Calculated properties

## AuAlTe2 [I-42d]
HSE06 with spin-orbit coupling where it matters, at 300 K results
density-of-states mass of the electrons in HSE06: 0.09 mₑ